Calculated properties

With DFT (r2SCAN), we obtain for Sr2Ni4GeSi (space group P-3m1) an interband contribution to ε2 at 3 eV of 6.5 and an interband contribution to ε2 at 5 eV of 4.6.